DFT results

With DFT-r2SCAN, we obtain for Ti4C2AsTe (space group #187) a unit cell volume of 113.4 Å³, a number of formula units Z of 1 and a volume per atom of 14.17 Å³.